First-principles data

Within r2SCAN meta-GGA, MnRa₂O₄ (space group Fmm2) is found to have a mean atomic volume of 16.0 A^3/atom.